Simulation summary

Q: What does PBEsol, harmonic give for CdYCsSe$_3$ (space group Cmcm) (element: Cs)?
A: The one-dimensional root mean square displacement of cesium atoms at 298 K (PBEsol) is 0.175 Å.